First-principles data

[r2SCAN+rVV10] zeta-Ta4C3: unit cell volume (hexagonal axes) = 256.2 Å³, number of atoms in the cell = 21
[rVV10] CoSeCl (C2/m) (remark: doubtful: it relaxed to a cell whose proportions differ from the given one's by over 8%): unit cell volume = 231.4 Å³, number of formula units Z = 4
[GGA-PBE] BAl5N6 (P1): unit cell volume = 121.3 Å³, number of formula units Z = 1
[r²SCAN] Sr3LaWN5 (P2_1/c): unit cell volume (Z = 4) = 726.8 Å³
[r²SCAN] Ga3Al2P2Sb3 (R3m): unit cell volume (hexagonal axes) = 763.0 Å³, number of formula units Z = 3, volume per atom = 25.43 Å³
[SevenNet-0 (machine-learned potential)] ordered Hf0.5Zr0.5O2 (Pc): unit cell volume (12 atoms) = 138.0 Å³, volume per atom = 11.50 Å³
[r2SCAN+D3(BJ)] As2SSe2 (R-3m): unit cell volume (hexagonal axes) = 330.2 Å³, number of atoms in the cell = 15, volume per atom = 22.01 Å³
[PET-OMat-S (machine-learned potential)] Zr5RuFe4 (P4/mmm): unit cell volume (Z = 1) = 162.4 Å³, volume per atom = 16.24 Å³
[r²SCAN] wurtz-stannite Ag2CdSiS4: unit cell volume (16 atoms) = 355.4 Å³
[GGA-PBEsol] Ir2NiCuAl8 (C222): unit cell volume (Z = 2) = 357.6 Å³
[HSE06] CsKPdO2 (C2/m): unit cell volume = 381.9 Å³, number of atoms in the cell = 20
[vdW-DF-cx] Mo3N2 (P6_3/mmc): unit cell volume (10 atoms) = 110.8 Å³
[MACE-MPA-0 (machine-learned potential)] SiGe (Cm): unit cell volume = 260.9 Å³, number of formula units Z = 6
[r²SCAN] ZnSbAs (P4_12_12): unit cell volume = 647.0 Å³, number of formula units Z = 8, volume per atom = 26.96 Å³
[GGA-PBEsol] Be3Pb4S3Se4 (R3m): unit cell volume (hexagonal axes) = 1052 Å³, number of atoms in the cell = 42
[LDA] ZrNbTa2Ge2 (P4mm): unit cell volume = 102.7 Å³, number of formula units Z = 1